First-principles data

compound & space group & theory & magnetic moment [μB/formula unit] \\
\hline
yttrium nickel borocarbide & I4/mmm & r²SCAN & 0.00 \\